{"formula": "ZrPt3Se5Te3", "sg": "P3m1", "xc": "PBE+D3(BJ)", "unit cell volume [Å³]": 273.1, "number of formula units Z": 1}
{"formula": "In3GaAl2As6", "sg": "P3m1", "xc": "PET-OMAD-S (machine-learned potential)", "unit cell volume (12 atoms) [Å³]": 306.1}